DFT results

According to r2SCAN+rVV10, tetragonal CaAuBi2 [I4/mmm, #139] has a unit cell volume (Z = 4) of 420.3 Å³ and a volume per atom of 26.27 Å³. At the mBEEF level, AgBiO2 [C2/m] shows a cell volume V of 305.7 Å³, a number of formula units Z of 4 and a volume per atom of 19.10 Å³. According to r²SCAN, wolframite-type ScTaO4 has a conventional cell volume (Z = 2) of 139.7 Å³. At the GGA-PBEsol level, beta-SiC shows a volume of the conventional unit cell of 82.70 Å³ and a number of atoms in the cell of 8. According to HISS, Y4OS3 [Cmmm] has a unit-cell volume (16 atoms) of 305.4 Å³. According to r²SCAN, orthorhombic BaSrO2 [Pmma, #51] has a cell volume of 151.0 Å³, a number of formula units Z of 2 and a volume per atom of 18.88 Å³. According to MACE-MPA-0 (machine-learned potential), trigonal PbRu2S6 [P-31m, #162] has a volume of the conventional unit cell (9 atoms) of 179.0 Å³. At the r²SCAN level, orthorhombic CuInTeS [I212121, #24] shows a unit-cell volume (16 atoms) of 408.3 Å³ and a volume per atom of 25.52 Å³. At the GGA-PBE level, tetragonal NaBiTi2O6 [P4mm, #99] shows a volume of the unit cell (Z = 1) of 133.3 Å³ and a volume per atom of 13.33 Å³. At the MACE-MPA-0 (machine-learned potential) level, LiNbO3-type LiTaO3 shows a unit cell volume (hexagonal axes) of 326.0 Å³ and a number of atoms in the cell of 30. According to PBE+D3, Sb2OTe2 [C2/m] has a unit cell volume of 579.3 Å³ and a number of formula units Z of 4. At the PET-OMat-S (machine-learned potential) level, tetragonal CeScNi2Bi2 [P-4m2, #115] shows a unit cell volume (6 atoms) of 133.9 Å³ and a volume per atom of 22.31 Å³. At the LAK level, tetragonal InGaPAs [P-4m2, #115] shows a conventional cell volume (8 atoms) of 202.3 Å³. According to PET-MAD-S 1.6 (machine-learned potential), Li2AgAuAs4 [P1] has a volume of the unit cell of 165.3 Å³ and a number of formula units Z of 1. According to r2SCANh, delafossite CuCoO2 [R-3m] has a cell volume V (hexagonal axes, 12 atoms) of 116.6 Å³ and a volume per atom of 9.720 Å³. According to BLYP, tetragonal IrCo4Al5 [P4/mmm, #123] has a unit cell volume of 125.3 Å³ and a number of formula units Z of 1. At the GGA-PBEsol level, stishovite (SiO2) shows a volume of the unit cell (6 atoms) of 47.13 Å³. According to GGA-PBEsol, Ga3InN4 [Cm] has a volume of the conventional unit cell of 394.9 Å³ and a number of formula units Z of 4. According to r²SCAN, CsLa3Hf4Sb2Te2O24 [P-3] has a unit cell volume (36 atoms) of 558.0 Å³. At the HSE level, monoclinic Ca2ScAgTe4 [P2/m, #10] shows a conventional cell volume of 235.7 Å³, a number of atoms in the cell of 8 and a volume per atom of 29.47 Å³. At the r²SCAN level, rhombohedral Sc4Rh3Pt [R-3m, #166] shows a conventional cell volume (hexagonal axes, Z = 3) of 403.9 Å³. According to PET-MAD-S 1.6 (machine-learned potential), CaCuTeF [P4/nmm] has a unit-cell volume (8 atoms) of 151.7 Å³. At the r2SCAN+rVV10 level, monoclinic Sc2O2Te [P21/m, #11] shows a unit-cell volume (10 atoms) of 169.1 Å³. According to LDA, AlSb has a unit cell volume (8 atoms) of 227.2 Å³ and a volume per atom of 28.40 Å³. According to HSE06+D3, CS2 [Pnma] has a conventional cell volume of 357.7 Å³ and a number of formula units Z of 4. At the PET-OMat-S (machine-learned potential) level, monoclinic Ti3VMoC5 [Cm, #8] shows a volume of the conventional unit cell of 198.9 Å³ and a number of formula units Z of 2. At the GGA-PBEsol level, rhombohedral Cd2Zn3S2Te3 [R3m, #160] shows a cell volume V (hexagonal axes, 30 atoms) of 799.3 Å³. At the GGA-PBE level, tetragonal LaNi2B2C [I4/mmm, #139] shows a volume of the unit cell (12 atoms) of 142.0 Å³ and a volume per atom of 11.84 Å³. At the GGA-PBEsol level, Cs3RbBr2I2 [R-3m] shows a unit-cell volume (hexagonal axes) of 1178 Å³ and a number of atoms in the cell of 24. At the GGA-PBEsol level, rhombohedral KPO3 [R3m, #160] shows a conventional cell volume (hexagonal axes) of 256.3 Å³ and a number of formula units Z of 3. According to LDA, In2NP [R3m] has a conventional cell volume (hexagonal axes) of 473.6 Å³ and a number of atoms in the cell of 24. According to PET-MAD-S 1.6 (machine-learned potential), rhombohedral LaLuO3 [R-3, #148] has a conventional cell volume (hexagonal axes, 30 atoms) of 461.3 Å³.